Task: estimate the the study of a defect (r2SCAN, against HSE06's band edges) result for Pd on Si's site in zinc-blende GeSi in F-43m.
Answer: ΔEf of the defect at midgap under optimal growth conditions for its formation 1.99 eV

Q: What does GGA-PBEsol give for Fr2NaGaCl5F in I4mm, tetragonal?
A: The V/N is 26 Å³/atom.

Q: What does r2SCAN+rVV10 give for SbF5 in C2/c, monoclinic?
A: The energy above hull (E_hull) is 0.0 meV/atom, the cohesive energy is 3.64 eV/atom, the D_calc is 4.49 g/cm^3 and the heat of formation with spin-orbit effects included is -2.427 eV/atom.

Task: estimate the optB88-vdW result for the neutral H_{i} defect in KCdSbCl6 in P312, trigonal (27-atom cell).
Answer: net magnetic moment of the simulation cell (spin only) 1 Bohr magnetons and maximum site-projected spin moment 0.365 Bohr magnetons

Q: What does HSE06+SOC give for electrons in Ca2TiO4 in Pnma?
A: The maximum power factor per unit relaxation time (PF/τ) at room temperature is 3.7 ×10¹⁰ W/(m K² s), the maximum power factor per unit relaxation time (PF/τ) at 600 K is 9.6 ×10¹⁰ W/(m K² s) and the maximum power factor per unit relaxation time (PF/τ) at 900 K is 15 ×10¹⁰ W/(m K² s).

Task: estimate the r²SCAN result for Cs2In2(Te4O10)(TeO3)2 in P-1.
Answer: ΔEf -1.4 eV/atom

Q: What does r2SCAN+DMFT at 600 K with U = 6.5 eV give for CaTi2O4 in Cmcm, orthorhombic (u: 6.5, double counting: following, bands: r2scan, kelvin: 600)?
A: The magnetic-ion character at the poorer band edge in DMFT, set to 0 if gapless or if a wide band determines the gap is 92 %.

Task: estimate the r²SCAN result for Nb5W4Al in P4/mmm.
Answer: average Bader volume per Nb atom 15.1 Å^3, average Bader volume per W atom 19.7 Å^3 and average Bader volume per Al atom 14.2 Å^3

Task: estimate the r²SCAN result for CeMgAg in P-62m, hexagonal.
Answer: ΔEf -0.2 eV/atom

Task: estimate the r²SCAN result for Sr2Sc2O5 in P4/mmm, tetragonal (-1.5% biaxial strain in the (100) plane).
Answer: strain energy per atom 2.241 meV/atom and mean biaxial stress (tension positive) -1.839 GPa

Q: What does r2SCAN+rVV10 give for CsRbEu2Bi2 in P4mm, tetragonal?
A: The energy above hull (E_hull) is 17 meV/atom, the cohesive energy is 2.75 eV/atom, the D_calc is 5.65 g/cm^3 and the heat of formation with spin-orbit effects included is -0.821 eV/atom.

Q: What does r²SCAN give for Mg3Rh4B2 in P2/m, monoclinic?
A: The V/N is 13 Å³/atom.